crystal  symmetry  case  functional  result
CaFe2O4-type BaDy2S4  -  evaluated at temperature T = 300 K  r2SCAN+rVV10  a-axis lattice thermal conductivity of a single 100 nm grain 1.6 W m-1 K-1; phonon thermal conductivity in the b direction inside one 100 nm grain 3.6 W m-1 K-1; lattice thermal conductivity κ_L of an individual 100 nm crystallite along the c axis 1.7 W m-1 K-1
magnesite (MgCO3)  R-3c, No. 167  evaluated at temperature T = 600 K  DFT-r2SCAN  a-axis lattice thermal conductivity of a single 100 nm grain 7.3 W m-1 K-1; phonon thermal conductivity in the b direction inside one 100 nm grain 7.3 W m-1 K-1; lattice thermal conductivity κ_L of an individual 100 nm crystallite along the c axis 6.8 W m-1 K-1
SrZnMn(PO4)2  P-1, No. 2  evaluated at temperature T = 600 K  r2SCAN+U  a-axis lattice thermal conductivity of a single 100 nm grain 1.4 W m-1 K-1; phonon thermal conductivity in the b direction inside one 100 nm grain 1.2 W m-1 K-1; lattice thermal conductivity κ_L of an individual 100 nm crystallite along the c axis 1.2 W m-1 K-1
trippkeite CuAs2O4  -  evaluated at temperature T = 300 K  DFT-r2SCAN  a-axis lattice thermal conductivity of a single 100 nm grain 0.68 W m-1 K-1; phonon thermal conductivity in the b direction inside one 100 nm grain 0.68 W m-1 K-1; lattice thermal conductivity κ_L of an individual 100 nm crystallite along the c axis 4.5 W m-1 K-1
VP2S6  P1  at 300 K  r2SCAN+rVV10  a-axis lattice thermal conductivity of a single 100 nm grain 6.0 W m-1 K-1; phonon thermal conductivity in the b direction inside one 100 nm grain 5.8 W m-1 K-1; lattice thermal conductivity κ_L of an individual 100 nm crystallite along the c axis 2.1 W m-1 K-1
K2LiVO4  C2/m, No. 12  evaluated at temperature T = 300 K  DFT-r2SCAN  phonon thermal conductivity in the b direction inside one 100 nm grain 1.0 W m-1 K-1
Ca3Si2O7  P21/c, No. 14  evaluated at temperature T = 600 K  DFT-r2SCAN  a-axis lattice thermal conductivity of a single 100 nm grain 1.4 W m-1 K-1; phonon thermal conductivity in the b direction inside one 100 nm grain 1.2 W m-1 K-1; lattice thermal conductivity κ_L of an individual 100 nm crystallite along the c axis 1.2 W m-1 K-1
MgTaMoO6  P42nm, No. 102  evaluated at temperature T = 300 K  r2SCAN+U  a-axis lattice thermal conductivity of a single 100 nm grain 2.9 W m-1 K-1; phonon thermal conductivity in the b direction inside one 100 nm grain 2.9 W m-1 K-1; lattice thermal conductivity κ_L of an individual 100 nm crystallite along the c axis 2.2 W m-1 K-1
BaZnTe2O7  Ama2, No. 40  evaluated at temperature T = 600 K  DFT-r2SCAN  a-axis lattice thermal conductivity of a single 100 nm grain 2.3 W m-1 K-1; phonon thermal conductivity in the b direction inside one 100 nm grain 0.83 W m-1 K-1; lattice thermal conductivity κ_L of an individual 100 nm crystallite along the c axis 1.7 W m-1 K-1
MnAs2O6  P-31m, No. 162  evaluated at temperature T = 300 K  r2SCAN+U  a-axis lattice thermal conductivity of a single 100 nm grain 12 W m-1 K-1; phonon thermal conductivity in the b direction inside one 100 nm grain 12 W m-1 K-1; lattice thermal conductivity κ_L of an individual 100 nm crystallite along the c axis 4.6 W m-1 K-1
SrSnGeO5  C2/c, No. 15  evaluated at temperature T = 300 K  DFT-r2SCAN  a-axis lattice thermal conductivity of a single 100 nm grain 3.1 W m-1 K-1; phonon thermal conductivity in the b direction inside one 100 nm grain 3.0 W m-1 K-1; lattice thermal conductivity κ_L of an individual 100 nm crystallite along the c axis 2.7 W m-1 K-1
DyTiO3Cl  C2/m, No. 12  evaluated at temperature T = 300 K  DFT-r2SCAN  a-axis lattice thermal conductivity of a single 100 nm grain 2.7 W m-1 K-1; phonon thermal conductivity in the b direction inside one 100 nm grain 4.6 W m-1 K-1; lattice thermal conductivity κ_L of an individual 100 nm crystallite along the c axis 1.6 W m-1 K-1
Mn3PS8  R-3m, No. 166  evaluated at temperature T = 600 K  r2SCAN+rVV10  a-axis lattice thermal conductivity of a single 100 nm grain 14 W m-1 K-1; phonon thermal conductivity in the b direction inside one 100 nm grain 14 W m-1 K-1; lattice thermal conductivity κ_L of an individual 100 nm crystallite along the c axis 0.83 W m-1 K-1
LaHfNbO6  P-31c, No. 163  evaluated at temperature T = 300 K  DFT-r2SCAN  a-axis lattice thermal conductivity of a single 100 nm grain 3.0 W m-1 K-1; phonon thermal conductivity in the b direction inside one 100 nm grain 3.0 W m-1 K-1; lattice thermal conductivity κ_L of an individual 100 nm crystallite along the c axis 2.4 W m-1 K-1
CaSbAsO6  P-31c, No. 163  evaluated at temperature T = 600 K  DFT-r2SCAN  a-axis lattice thermal conductivity of a single 100 nm grain 5.5 W m-1 K-1; phonon thermal conductivity in the b direction inside one 100 nm grain 5.5 W m-1 K-1; lattice thermal conductivity κ_L of an individual 100 nm crystallite along the c axis 2.1 W m-1 K-1
KP  P212121, No. 19  evaluated at temperature T = 300 K  r2SCAN+rVV10  a-axis lattice thermal conductivity of a single 100 nm grain 1.5 W m-1 K-1; phonon thermal conductivity in the b direction inside one 100 nm grain 0.73 W m-1 K-1; lattice thermal conductivity κ_L of an individual 100 nm crystallite along the c axis 0.73 W m-1 K-1
Ca2MgSbAs  Cmc21, No. 36  evaluated at temperature T = 600 K  r2SCAN+rVV10  a-axis lattice thermal conductivity of a single 100 nm grain 1.6 W m-1 K-1; phonon thermal conductivity in the b direction inside one 100 nm grain 0.96 W m-1 K-1; lattice thermal conductivity κ_L of an individual 100 nm crystallite along the c axis 1.1 W m-1 K-1
Y2HfO5  Cmcm, No. 63  evaluated at temperature T = 300 K  DFT-r2SCAN  a-axis lattice thermal conductivity of a single 100 nm grain 7.4 W m-1 K-1; phonon thermal conductivity in the b direction inside one 100 nm grain 4.2 W m-1 K-1; lattice thermal conductivity κ_L of an individual 100 nm crystallite along the c axis 6.5 W m-1 K-1
SnS  P-1, No. 2  evaluated at temperature T = 300 K  r2SCAN+rVV10  a-axis lattice thermal conductivity of a single 100 nm grain 1.5 W m-1 K-1; phonon thermal conductivity in the b direction inside one 100 nm grain 1.0 W m-1 K-1; lattice thermal conductivity κ_L of an individual 100 nm crystallite along the c axis 0.67 W m-1 K-1
MnSiN2  Pna21  at 600 K  DFT-r2SCAN  a-axis lattice thermal conductivity of a single 100 nm grain 7.3 W m-1 K-1; phonon thermal conductivity in the b direction inside one 100 nm grain 7.6 W m-1 K-1; lattice thermal conductivity κ_L of an individual 100 nm crystallite along the c axis 7.4 W m-1 K-1
Ti3GeO8  C222, No. 21  evaluated at temperature T = 300 K  DFT-r2SCAN  a-axis lattice thermal conductivity of a single 100 nm grain 9.1 W m-1 K-1; phonon thermal conductivity in the b direction inside one 100 nm grain 4.7 W m-1 K-1; lattice thermal conductivity κ_L of an individual 100 nm crystallite along the c axis 8.9 W m-1 K-1
Ba2SeS  Pmmn  at 600 K  r2SCAN+rVV10  a-axis lattice thermal conductivity of a single 100 nm grain 1.8 W m-1 K-1; phonon thermal conductivity in the b direction inside one 100 nm grain 1.9 W m-1 K-1; lattice thermal conductivity κ_L of an individual 100 nm crystallite along the c axis 1.7 W m-1 K-1
CaCrO4  I41/a, No. 88  evaluated at temperature T = 300 K  DFT-r2SCAN  a-axis lattice thermal conductivity of a single 100 nm grain 3.4 W m-1 K-1; phonon thermal conductivity in the b direction inside one 100 nm grain 3.4 W m-1 K-1; lattice thermal conductivity κ_L of an individual 100 nm crystallite along the c axis 2.4 W m-1 K-1
GaTiSbO6  P42nm, No. 102  evaluated at temperature T = 600 K  DFT-r2SCAN  a-axis lattice thermal conductivity of a single 100 nm grain 4.8 W m-1 K-1; phonon thermal conductivity in the b direction inside one 100 nm grain 4.8 W m-1 K-1; lattice thermal conductivity κ_L of an individual 100 nm crystallite along the c axis 5.0 W m-1 K-1